{"formula": "orthorhombic niobium chromium boride (NbCrB4)", "sg": "#71", "xc": "r²SCAN", "principal EFG component Vzz at the Nb site [×10²¹ V/m²]": 2.88, "(Vxx − Vyy)/Vzz at the Nb site": 0.03, "magnitude of e²qQ/h at the Nb site [MHz]": 22.3, "highest Nb NQR frequency [MHz]": 3.72, "principal EFG component Vzz at the Cr site [×10²¹ V/m²]": 2.40, "(Vxx − Vyy)/Vzz at the Cr site": 0.41}
{"formula": "RuAl on 4H-SiC(000-1)", "xc": "r²SCAN", "interfacial energy [J m⁻²]": 2.06}
{"formula": "monoclinic Fe2(TeO3)Cl2", "sg": "#11", "xc": "r2SCAN+U+rVV10", "largest magnetic moment from the spin density integrated over an atomic sphere [μ_B]": 3.41, "energy of the lowest competing magnetic order relative to the lowest altermagnetic order [meV per magnetic atom]": -11}
{"formula": "monoclinic titanium tin oxide (TiSnO3)", "sg": "#11", "case": "fluorine substituting for oxygen, crystallographic site 2e, x/a = 0.81, y/b = 0.25, z/c = 0.33", "xc": "r2SCAN+rVV10 with HSE06 band edges", "photoluminescence linewidth at 300 K for recombination of a valence-band hole with the defect in charge state 0 [eV]": 0.52}
{"formula": "cubic intermetallic SrCa3Mg", "sg": "#221", "xc": "r²SCAN", "fractional change in magnetic moment per fractional change in volume": -2.57, "bulk modulus (K) [GPa]": 17.9}
{"formula": "CoNi6Cu", "sg": "P4/mmm", "xc": "HSE", "calculated bandgap [eV]": 0.00}
{"formula": "hexagonal uranium rhenium boride (UReB3)", "sg": "#194", "case": "+0.8% strain applied along the [11-20] axis", "xc": "rMS-RPBEl", "density of states N(E) averaged over approximately EF ± 0.2 eV [states/eV per atom]": 0.699, "energy difference ΔE with respect to the unstrained lattice [meV/atom]": 1.205, "stress along the uniaxial loading direction (positive for tension) [GPa]": 4.166}
{"formula": "CaFe2O4-type SrIn2O4", "case": "(101) slab, outermost layer O (out of InO), subsurface O, In (out of InO) and Sr, from the bulk band edges", "xc": "HSE", "CBM depth below vacuum [eV]": 4.05}
{"formula": "SrCu2(BO3)2", "sg": "I-42m", "xc": "r²SCAN", "ab-plane effective electron mass [mₑ]": 2.5, "electron effective mass along the c axis [mₑ]": 42}
{"formula": "tetragonal zinc nickel fluoride (ZnNi2F6)", "sg": "#136", "case": "at 600 kelvin", "xc": "r2SCAN+U", "grain-interior phonon thermal conductivity parallel to a at 100 nm grain size [W/(m·K)]": 3.9, "b-axis κph within one 100 nm crystallite [W/(m·K)]": 3.9, "intragrain lattice thermal conductivity along c for a grain size of 100 nm [W/(m·K)]": 5.3}
{"formula": "monoclinic sodium thallium sulfide (NaTlS3)", "sg": "#8", "xc": "r2SCAN+rVV10", "electron effective mass m* [mₑ]": 0.41}
{"formula": "monoclinic calcium thorium zirconium nitride (Ca3Th2ZrN6)", "sg": "#12", "xc": "HSE", "calculated Eg^dir [eV]": 2.11, "calculated SOC-corrected band gap [eV]": 1.70, "calculated direct band gap with SOC [eV]": 1.86}
{"formula": "monoclinic CaC2-II", "xc": "r²SCAN", "heat of formation [eV per atom]": -0.22, "lab value": "CaC2 (I4/mmm): formation enthalpy -59.41 kJ/mol, or -0.2052 eV/atom (298 K)"}
{"formula": "hexagonal intermetallic Hf6RuIn2", "sg": "#189", "xc": "r²SCAN", "ħω_p (intraband, unscreened) [eV]": 3.21, "lowest of the three principal unscreened plasma energies [eV]": 2.01, "lowest plasmon energy ħω_pl [eV]": 15.09, "absorptance averaged over the solar spectrum in the opaque limit [%]": 46, "luminous transmittance of a 10 nm thick film [%]": 28, "hyperbolic bandwidth [eV]": 0.00}
{"formula": "rhombohedral MgGeF6", "sg": "#148", "case": "conduction-band electrons", "xc": "HSE06 with spin–orbit coupling", "maximum S²σ/τ at 300 K [×10¹⁰ W/(m K² s)]": 3.3, "maximum S²σ/τ at 600 K [×10¹⁰ W/(m K² s)]": 9.1, "maximum S²σ/τ at 900 K [×10¹⁰ W/(m K² s)]": 16}
{"formula": "Cu3AgSb4S8", "sg": "Pm", "xc": "PET-MAD-S 1.6 (machine-learned potential)", "polycrystalline shear wave velocity [km/s]": 2.067, "Debye temperature from elastic constants [K]": 245.9}